Computed values

C$_{12}$H$_{4}$F$_{4}$Cl$_{2}$Se$_{2}$ in P$\bar{1}$ | r2SCAN+D3(BJ)-ATM | volume of the unit cell (24 atoms) 322.5 Å³ | volume per atom 13.44 Å³